Task: estimate the r2SCAN result for CrV₁₂Si₃ (001) (Pmmm, orthorhombic) (V₂Si-terminated, with V and V₂Si beneath).
Answer: vacuum work function 4.5 eV

Task: estimate the r2SCAN result for the (100) surface of TiRuRhGa (F-43m) (ending in TiGa over RuRh).
Answer: vacuum work function 3.9 eV

Task: estimate the r2SCAN result for Au₅Sc₄Ca (105) (P4/mmm, tetragonal).
Answer: vacuum work function 3.5 eV

Q: What does r2SCAN give for SnPdNd (100) (Pnma, orthorhombic) (Nd-terminated, with PdSn beneath)?
A: The vacuum work function is 2.5 eV.

Q: What does r2SCAN give for Ga₂Ti₆N (112) (P4/mmm, tetragonal)?
A: The vacuum work function is 4.4 eV.

Task: estimate the r²SCAN+rVV10 result for TiTe₃ (101) (P2₁/m, monoclinic).
Answer: vacuum work function 4.7 eV

Q: What does r2SCAN give for the (0001) surface of Ti8CN4 (R-3m) (ending in half a plane of C over 4 Ti)?
A: The vacuum work function is 5.1 eV.

Q: What does r2SCAN give for HfSc₄Mg₃ (110) (P4/mmm, tetragonal) (slab thickness = 11.4 Å)?
A: The vacuum work function is 3.4 eV.

Q: What does r2SCAN give for the (310) surface of HfZr2Si2 (P4/mbm)?
A: The vacuum work function is 3.8 eV.

Q: What does r2SCAN give for C54 TiGe₂ (001) (Fddd, orthorhombic) (slab thickness = 10.9 Å)?
A: The vacuum work function is 4.2 eV.

Task: estimate the HISS result for a neutral Te vacancy defect (next to 2 V and 1 Zr) in a sheet of VZr₂Te₆ (supercell of 27 atoms) (remark: doubtful: this k-mesh is coarse for a metal).
Answer: vacuum work function 5.2 eV

Q: What does r2SCAN give for Ta₆C₃N (101̄0) (R3, rhombohedral) (terminated by Ta₂C (out of Ta₆C₃N), with Ta₆C₃N beneath)?
A: The vacuum work function is 3.7 eV.

Task: estimate the MS0 result for MnPdCaGe₂ (100) (I4̄m2, tetragonal) (slab thickness = 8.3 Å).
Answer: vacuum work function 4.0 eV

Task: estimate the r2SCAN result for a film, in (110) orientation, of Zr₂ScMg (about 9 Å thick, with zinc in place of the outermost magnesium).
Answer: vacuum work function 3.3 eV

Task: estimate the r2SCAN result for Co₃Mn₄ (145̄0) (R3̄, rhombohedral).
Answer: vacuum work function 4.5 eV

Task: estimate the r2SCAN result for InPr₂H₂ (102) (I4/mmm, tetragonal).
Answer: vacuum work function 3.2 eV

Task: estimate the r2SCAN result for the (001) surface of SrPdSn3 (I4mm) (ending in half a plane of Sr over Pd).
Answer: vacuum work function 2.4 eV

Task: estimate the r2SCAN result for Nb₅Si₃ (0001) (P6₃/mcm, hexagonal) (terminated by half a plane of Nb, with Nb₃Si₃ beneath).
Answer: vacuum work function 3.6 eV

Q: What does r2SCAN give for InAuPd (112̄0) (R3̄m, rhombohedral) (slab thickness = 8.8 Å)?
A: The vacuum work function is 4.4 eV.

Q: What does r2SCAN give for PtRu₅ (0001) (P6̄2m, hexagonal) (terminated by 3 Ru, with Ru₂Pt beneath)?
A: The vacuum work function is 5.2 eV.

Task: estimate the LDA result for IrMo₃ (321) (Pm3̄n, cubic).
Answer: vacuum work function 4.6 eV

Task: estimate the PBEsol result for Rh₂CeGe₂ (100) (I4/mmm, tetragonal) (slab thickness = 4.1 Å).
Answer: vacuum work function 4.0 eV

Q: What does r2SCAN give for AuCuSc (001) (I4mm, tetragonal) (Cu-terminated, with Au beneath)?
A: The vacuum work function is 3.9 eV.

Q: What does r2SCAN give for ReCaBa₂O₆ (100) (P1̄, triclinic) (terminated by half a plane of Ca, with BaO₂ beneath)?
A: The vacuum work function is 1.9 eV.

Task: estimate the r2SCAN result for Ag₃SF₂ (010) (Immm, orthorhombic) (slab thickness = 4.9 Å) (remark: doubtful).
Answer: vacuum work function 5.3 eV

Task: estimate the r2SCAN result for Zn₂Sr (010) (Imma, orthorhombic) (Sr-terminated, with Zn beneath).
Answer: vacuum work function 2.7 eV

Task: estimate the r2SCAN result for the (100) surface of BaPdSn3 (I4mm) (4.9 Å film).
Answer: vacuum work function 3.8 eV

Task: estimate the r2SCAN result for V₂Ta₂C₃ (001) (C2/m, monoclinic).
Answer: vacuum work function 3.8 eV

Q: What does r2SCAN give for the (100) surface of Hf5Te4 (I4/m) (ending in Te over Hf)?
A: The vacuum work function is 3.4 eV.

Q: What does r²SCAN+rVV10 give for AuSr₈N₄ (0001) (R3̄m, rhombohedral) (Au-terminated, with 4 Sr beneath)?
A: The vacuum work function is 3.4 eV.

Task: estimate the r2SCAN result for the (01-12) surface of ZrNb7 (R-3m).
Answer: vacuum work function 4.5 eV

Q: What does r²SCAN+rVV10 give for InCdSbTe (112̄0) (R3m, rhombohedral)?
A: The vacuum work function is 4.6 eV.